DFT results

[DFT-PBEsol] Ti3InGe (Pm-3m): energy of formation = 0.13 eV/atom
[rev-vdW-DF2] yttrium oxybromide (No. 129): density = 4.99 g/cm³, energy above competing phases = -96 meV/atom